LaCuI4 (I41/a); r²SCAN; unit-cell volume: 855.1 Å³; number of formula units Z: 4
La2Lu3Pd2Ag2 (I4mm); r²SCAN; unit-cell volume (18 atoms): 431.8 Å³; volume per atom: 23.99 Å³
MgFeTiO4 (P41); r²SCAN+U; unit-cell volume (Z = 4): 303.2 Å³
Ba3Sr3Zn4 (Amm2); r²SCAN; unit-cell volume: 757.2 Å³; number of formula units Z: 2; volume per atom: 37.86 Å³
Tl3Np2VSe6 (C2/m); r²SCAN+rVV10; unit-cell volume: 664.6 Å³; number of formula units Z: 2
MnAs (manganese monoarsenide) (P4/nmm); r²SCAN; unit-cell volume (4 atoms): 87.20 Å³
alpha-PbO2-type SnO2 (Pbcn); r²SCAN; unit-cell volume (12 atoms): 142.3 Å³
Cd4Co (I4/m); PBEsol; unit-cell volume (10 atoms): 180.5 Å³
RbCdSbBr3Cl3 (P1); PBEsol; unit-cell volume: 311.3 Å³; number of formula units Z: 1
YV3O9 (P21/m); HSE06; unit-cell volume: 322.4 Å³; number of atoms in the cell: 26
CaCu3SiGe3O12 (R-3); PBEsol; unit-cell volume (hexagonal axes): 550.8 Å³; number of atoms in the cell: 60
CoCu2 (P2/m); r²SCAN; unit-cell volume (6 atoms): 67.74 Å³
V4ZnAlC2 (Amm2); r²SCAN; unit-cell volume (Z = 2): 189.6 Å³
Ag2HgSnSTe3 (Cc); PBEsol; unit-cell volume (32 atoms): 971.5 Å³
Nb5Fe4P4 (I4/m); r²SCAN; unit-cell volume: 355.2 Å³; number of atoms in the cell: 26
NaLiSi2 (C2/c); LDA; unit-cell volume: 655.4 Å³; number of formula units Z: 8; volume per atom: 20.48 Å³
AcB2O4Br (P-1); r²SCAN; unit-cell volume: 240.5 Å³; number of formula units Z: 2; volume per atom: 15.03 Å³
NaAlNb(PO4)3 (R3c); r²SCAN; unit-cell volume (hexagonal axes, Z = 6): 1365 Å³
BaGa2Te4 (Cccm); r²SCAN; unit-cell volume: 1009 Å³; number of formula units Z: 4
cubic dirubidium sulfide; LDA; unit-cell volume: 427.4 Å³; number of formula units Z: 4
Hf2CrPt9 (P4/mmm); r²SCAN; unit-cell volume: 188.5 Å³; number of atoms in the cell: 12
AgAl5 (P-3m1); EAM (force field); unit-cell volume: 99.75 Å³; number of atoms in the cell: 6
Mg3Cd2Se5 (I-4m2); HSE06; unit-cell volume (20 atoms): 548.0 Å³; volume per atom: 27.40 Å³
CaCu2O4 (Fmmm); r²SCAN; unit-cell volume: 351.4 Å³; number of atoms in the cell: 28; volume per atom: 12.55 Å³
WPtAgAl (F-43m); HSE06; unit-cell volume (Z = 4): 246.3 Å³; volume per atom: 15.39 Å³
SnGe3O8 (Immm); PET-OMAD-S (machine-learned potential); unit-cell volume (24 atoms): 242.8 Å³
Ba2Ni (C2/m); r²SCAN+rVV10; unit-cell volume: 520.6 Å³; number of atoms in the cell: 12; volume per atom: 43.38 Å³
BaPo2 (I4/mcm); r²SCAN+rVV10; unit-cell volume (Z = 4): 498.2 Å³
CaF2-type nickel disilicide; MS0; unit-cell volume (Z = 4): 156.6 Å³
LaCoAl6 (P4/mmm); r²SCAN; unit-cell volume: 148.1 Å³; number of formula units Z: 1
Cs3Ag2I (P4/mmm); vdW-DF2; unit-cell volume (Z = 1): 299.4 Å³; volume per atom: 49.91 Å³
Ca3GaN3 (P21/c); r²SCAN; unit-cell volume: 415.2 Å³; number of atoms in the cell: 28; volume per atom: 14.83 Å³